YCrF6 in Fm-3m by r2SCAN+U => conventional cell volume 542.1 Å³, number of formula units Z 4
gallium monoarsenide in P6_3/mmc by DFT-PBEsol => volume of the unit cell 75.34 Å³, number of formula units Z 2
Ti2Pt in I4/mmm by r2SCAN+SOC => cell volume V 95.00 Å³, number of atoms in the cell 6
ZrMnIrGe in F-43m by MS2 => volume of the conventional unit cell (16 atoms) 235.4 Å³
B2NP in R3m by DFT (LDA) => unit cell volume (hexagonal axes) 102.3 Å³, number of formula units Z 3, volume per atom 8.524 Å³
Li2CuO2 in Immm by r2SCAN+U => unit cell volume 97.10 Å³, number of formula units Z 2
defect chalcopyrite mercury gallium telluride by DFT (LDA) => conventional cell volume (14 atoms) 430.3 Å³
Sc5RuAl4 in P4/mmm by DFT-PBEsol => unit cell volume (Z = 1) 181.1 Å³
CuAg3Cd2Ge2Te8 in C2 by DFT-PBEsol => unit cell volume 973.0 Å³, number of formula units Z 2
Sc2AsS in C2/m by DFT-r2SCAN => volume of the unit cell 153.0 Å³, number of atoms in the cell 8
germanium(IV) oxide in I4_1/amd by PBE+D3 => volume of the conventional unit cell 130.6 Å³, number of atoms in the cell 12
Ti6Ru4CuRh in I4/mmm by DFT-PBEsol => unit-cell volume (24 atoms) 339.5 Å³
TaGe in F-43m by rSCAN => unit cell volume (Z = 4) 197.6 Å³, volume per atom 24.70 Å³
schreibersite (triiron phosphide) by r2SCAN+D3 => conventional cell volume (Z = 8) 357.8 Å³
calcium dibromide in Fm-3m by CHGNet 0.3.0 (machine-learned potential) => volume of the conventional unit cell (12 atoms) 365.2 Å³, volume per atom 30.44 Å³
Cu5S4 in I-42m by r2SCAN+rVV10 => volume of the conventional unit cell 290.5 Å³, number of formula units Z 2